cubic LiSrGaH6 (space group F-43m, no. 216) was studied in r²SCAN+rVV10, where its magnetic moment equals 0.00 μB per formula unit.
lithiotantite (LiTa3O8) was studied in r²SCAN+rVV10, where its magnetic moment equals 0.00 μB/formula unit.
tetragonal CeScMn4 (space group I-4m2, no. 119) was studied in r2SCAN, where its magnetic moment equals 0.5 μB per formula unit.
Within HSE06, OsB4 (space group P42/nmc) is found to have a total spin moment per formula unit of 0.00 μB.
tetragonal ScZr2Al (space group I4/mmm, no. 139) was studied in r2SCAN, where its total spin moment equals 0.00 μB per formula unit.
Within r²SCAN+rVV10, tetragonal RbAu2As4 (space group I4/mmm, no. 139) is found to have a net moment of 0.00 μB/formula unit.
Within r²SCAN+rVV10, cubic CdZnCl4 (space group Fd-3m, no. 227) is found to have a net magnetisation of 0.00 μB per formula unit.
Within r2SCAN, orthorhombic SrZnOTe (space group Cmcm, no. 63) is found to have a net moment per formula unit of 0.00 μB.
Within SCAN+rVV10, tetragonal CrFe2Ni5 (space group I4/mmm, no. 139) is found to have a magnetic moment per formula unit of 11.17 μB.
hexagonal Mn3Ge (space group P63/mmc) was studied in r2SCAN, where its total spin moment per formula unit equals 10.40 μB.
Within r²SCAN+U, monoclinic Li2Co3O6 (space group C2/m, no. 12) is found to have a magnetic moment of 0.00 μB/formula unit.
rhombohedral Cs2BaSnF6 (space group R3, no. 146) was studied in r2SCAN, where its total magnetic moment equals 0.00 μB per formula unit.
monoclinic ZrTiSe4 (space group P2/m, no. 10) was studied in rev-vdW-DF2, where its total magnetic moment equals 0.00 μB/formula unit.
Within r2SCAN, hexagonal EuRe2 (space group P63/mmc, no. 194) is found to have a total magnetic moment of 6.78 μB per formula unit.
Within PBEsol+SOC, tetragonal Fe3SnAl2 (space group P4/mmm, no. 123) (remark: another spin order may be lower) is found to have a magnetic moment of 1.12 μB/formula unit.
CsAuBr2 (space group I4/mcm) was studied in r²SCAN+rVV10, where its magnetic moment equals 0.00 μB/formula unit.
Within r2SCAN, trigonal Mn5Cl6 (space group P-31m, no. 162) is found to have a net moment of 5.00 μB/formula unit.
Within r²SCAN+U, tetragonal MgCoCr4O8 (space group I-4m2, no. 119) is found to have a net magnetic moment of 0.00 μB per formula unit.
Within r²SCAN+U, monoclinic LaBiMg17O20 (space group P21/m, no. 11) is found to have a total magnetic moment per formula unit of 0.00 μB.
trigonal EuZn2P2 (space group P-3m1, no. 164) was studied in optB88-vdW, where its net magnetic moment equals 6.99 μB/formula unit.
Within rev-vdW-DF2, monoclinic ZnAs2Cl2 (space group P2/m, no. 10) is found to have a total spin moment of 0.00 μB/formula unit.
Mg2RhSi (space group P63/mmc) was studied in r2SCAN, where its total spin moment equals 0.00 μB per formula unit.
Within r²SCAN+rVV10, hexagonal Rb2GeBr6 (space group P63mc, no. 186) is found to have a magnetic moment of 0.00 μB/formula unit.
triclinic Li3V2O5 (space group P-1, no. 2) was studied in r2SCAN, where its net magnetic moment per f.u. equals 0.00 μB.